DFT results

compound & symmetry & method & optical absorption per unit volume of a small spherical particle in water between 400 and 700 nm [μm²/μm³] & optical absorption per unit volume of a small spherical particle in water between 700 and 1350 nm [μm²/μm³] \\
\hline
Ba2Pd4Sb3Sr & P-4m2, tetragonal & r2SCAN+rVV10 & 18 & 7.6 \\
Ga5Ni2Sr & Immm, orthorhombic & DFT (r2SCAN) & 18 & 4.1 \\